[r²SCAN+rVV10] In8SbP7 (space group F-43m): volume of the conventional unit cell = 1699 Å³, number of formula units Z = 4
[r2SCAN] Cr2Rh5Ir (space group Pbam): volume of the conventional unit cell (Z = 2) = 218.1 Å³
[r2SCAN] Tc3Ti4Zr (space group P4/mmm, no. 123): volume of the conventional unit cell = 130.4 Å³, number of atoms in the cell = 8
[PBEsol] K4SeTe (space group R-3m): volume of the conventional unit cell (hexagonal axes, 18 atoms) = 728.8 Å³
[r2SCAN] Sn2Hf4N3 (space group P-3m1, no. 164): volume of the conventional unit cell (Z = 1) = 137.7 Å³
[LDA] Sn3S5Se (space group P3m1, no. 156): volume of the conventional unit cell (Z = 1) = 198.9 Å³
[PBEsol] Ga2CuPt (space group P4/mmm, no. 123): volume of the conventional unit cell = 56.73 Å³, number of formula units Z = 1, volume per atom = 14.18 Å³
[r²SCAN+rVV10] Ta2CuTlS4 (space group P3m1, no. 156): volume of the conventional unit cell (8 atoms) = 147.4 Å³
[PET-OMAD-S (machine-learned potential)] Cu2BeSiSe4 (space group I-42m, no. 121): volume of the conventional unit cell = 309.4 Å³, number of atoms in the cell = 16
[r²SCAN+rVV10] AsI3 (space group P-31m): volume of the conventional unit cell (Z = 2) = 298.2 Å³
[r2SCAN] Sr3CdPtO6 (space group R-3c): volume of the conventional unit cell (hexagonal axes) = 939.2 Å³, number of atoms in the cell = 66, volume per atom = 14.23 Å³
[r2SCAN] Hg3Ca3Sb4 (space group Cmc2_1, no. 36): volume of the conventional unit cell (40 atoms) = 1176 Å³
[PBEsol] NbHfC2 (space group R-3m, no. 166): volume of the conventional unit cell (hexagonal axes, 12 atoms) = 138.6 Å³
[rev-vdW-DF2] WZnS4 (space group C2/c, no. 15): volume of the conventional unit cell = 522.8 Å³, number of atoms in the cell = 24, volume per atom = 21.79 Å³
[rVV10] molysite (FeCl3) (space group R-3, no. 148) (remark: not the ground state): volume of the conventional unit cell (hexagonal axes, 24 atoms) = 556.8 Å³
[MS-B86bl] CdTe: volume of the conventional unit cell (Z = 4) = 284.6 Å³
[SCAN] CdIrCa2C (space group P4/mmm, no. 123): volume of the conventional unit cell = 101.5 Å³, number of atoms in the cell = 5
[r²SCAN+rVV10] GeSi2Se6 (space group Fdd2, no. 43): volume of the conventional unit cell (Z = 8) = 2015 Å³
[r²SCAN+rVV10] TiCu2Cs2Se4 (space group P4_2/mcm, no. 132): volume of the conventional unit cell = 483.3 Å³, number of atoms in the cell = 18, volume per atom = 26.85 Å³
[PET-MAD-S 1.6 (machine-learned potential)] W3Ta2Ti (space group P2/m, no. 10): volume of the conventional unit cell = 99.69 Å³, number of formula units Z = 1
[LDA] Cu5InF8 (space group R-3m): volume of the conventional unit cell (hexagonal axes) = 494.3 Å³, number of formula units Z = 3, volume per atom = 11.77 Å³
[SevenNet-0 (machine-learned potential)] Ba4Ge3O10 (space group I4/mmm, no. 139): volume of the conventional unit cell = 470.8 Å³, number of formula units Z = 2
[r2SCAN] Bi2PbSr (space group P4/mmm, no. 123): volume of the conventional unit cell = 129.0 Å³, number of formula units Z = 1
[LDA] SnSiGe2 (space group P-4m2): volume of the conventional unit cell = 96.20 Å³, number of formula units Z = 1